Compound, Space group, Case, Functional, Result
film of hexagonal C(0001) on hexagonal GaN(0001)A, -, -, r2SCAN+rVV10, shortest distance across 1.51 Å
monoclinic AlGa2Te3, "C2/m, monoclinic", at 600 kelvin, r2SCAN+rVV10, frequency below which heat is carried in 100 nm grains (50%) 42 cm-1; frequency below which heat is carried in 100 nm grains (90%) 82 cm-1